SrTiN$_{2}$ (P4/nmm, tetragonal) / r2SCAN with spin–orbit coupling (remark: The undoped crystal's own electrons and holes change the coefficient by 10 μV/K or more up to 10¹⁸ per cm³ at 900 K, and the second set's often at heavier doping and lower temperature too. Those values hang on the gap, and on giving electrons and holes the same relaxation time. r2SCAN usually makes a gap too narrow. HSE06 gives these bands a gap of 1.94 eV) / undoped a-axis Seebeck coefficient at 600 K: -377 uV/K / undoped a-axis Seebeck coefficient at 900 K: -235 uV/K / intrinsic Seebeck coefficient along the c axis at 600 K: 1294 uV/K / intrinsic Seebeck coefficient along the c axis at 900 K: 952 uV/K
HoD3-type samarium trihydride / HSE06 / undoped a-axis Seebeck coefficient at 300 K: 58 uV/K / undoped a-axis Seebeck coefficient at 600 K: 32 uV/K / undoped a-axis Seebeck coefficient at 900 K: 22 uV/K / intrinsic Seebeck coefficient along the c axis at 300 K: 182 uV/K / intrinsic Seebeck coefficient along the c axis at 600 K: 106 uV/K / intrinsic Seebeck coefficient along the c axis at 900 K: 79 uV/K
ZnAlAsS (R3m, rhombohedral) / r2SCAN with spin–orbit coupling / undoped a-axis Seebeck coefficient at 900 K: -334 uV/K / intrinsic Seebeck coefficient along the c axis at 900 K: -952 uV/K
Y$_{3}$In$_{3}$HfSe$_{8}$ (R$\bar{3}$m, rhombohedral) / r2SCAN with spin–orbit coupling (remark: The undoped crystal's own electrons and holes change the coefficient by 10 μV/K or more up to 10¹⁸ per cm³ at 600 K and up to 10¹⁹ at 900 K, and the second set's often at heavier doping and lower temperature too. Those values hang on the gap, and on giving electrons and holes the same relaxation time. r2SCAN usually makes a gap too narrow. HSE06 gives these bands a gap of 0.60 eV) / S$_{undoped}$(300 K): 230 uV/K / S$_{undoped}$(600 K): 135 uV/K / S$_{undoped}$(900 K): 108 uV/K